Simulation summary

r2SCAN predicts that Ag₄Au₃Ga (Immm) has a DOS(EF) of 0.28 per eV per atom.
r2SCAN+rVV10 predicts that LaY2ScBi4 (P2/m) has a DOS(EF) of 0.12 per eV per atom.
r2SCAN gives MoPt₁₂Ga₃ (P4/mmm) a DOS(EF) of 0.53 per eV per atom.
r2SCAN predicts that InAl₅ (C2/m) has a DOS(EF) of 0.38 per eV per atom.
r2SCAN gives ScTa6Sn6 (P6/mmm) a DOS(EF) of 0.16 per eV per atom.
r2SCAN+rVV10 predicts that Ba8GeN2 (C2/m) has a DOS(EF) of 0.42 per eV per atom.
r2SCAN+rVV10 predicts that Eu2AgTe4 (P-4m2) has a DOS(EF) of 0.79 per eV per atom.
r2SCAN predicts that ZrCo₃Ga₂ (P3̄m1) has a DOS(EF) of 0.28 per eV per atom.
r2SCAN gives Zr5Ta (Cm) a DOS(EF) of 0.97 per eV per atom.
r2SCAN predicts that Pd₅SbTe (P4/mmm) has a DOS(EF) of 0.57 per eV per atom.
r2SCAN gives ZrTi₂Ni₃PdAs₄ (Pm) a DOS(EF) of 0.20 per eV per atom.
r2SCAN+rVV10 gives Ca₆Bi₃O (Cmc2₁) a DOS(EF) of 0.31 per eV per atom.
r2SCAN gives Sc3PdSi2 (Pnma) a DOS(EF) of 0.48 per eV per atom.
r2SCAN gives Cu₂AuGe (Pnma) a DOS(EF) of 0.26 per eV per atom.
r2SCAN gives La₂NiRhGe₄ (Amm2) a DOS(EF) of 0.46 per eV per atom.
r2SCAN gives Ti₄NbN₅ (C2/m) a DOS(EF) of 0.41 per eV per atom.
r2SCAN+rVV10 predicts that TlAc₄I₅ (C2/m) has a DOS(EF) of 0.51 per eV per atom.
r2SCAN predicts that MgTiRhPt (F4̄3m) has a DOS(EF) of 0.74 per eV per atom.
r2SCAN predicts that NdOs₄P₁₂ (Im3̄) has a DOS(EF) of 0.28 per eV per atom.
r2SCAN gives TaPt₃Al₂ (P4/mmm) a DOS(EF) of 0.54 per eV per atom.
r2SCAN predicts that Nb6ZnSn (Cmmm) has a DOS(EF) of 0.63 per eV per atom.
r2SCAN+rVV10 gives K₅BaI₆ (C2/m) a DOS(EF) of 0.44 per eV per atom.
r2SCAN gives Ca₂Ir₃AgSn₄ (P4̄m2) a DOS(EF) of 0.55 per eV per atom.
r2SCAN+rVV10 gives LaHgTc₂O₈ (P3̄m1) a DOS(EF) of 0.41 per eV per atom.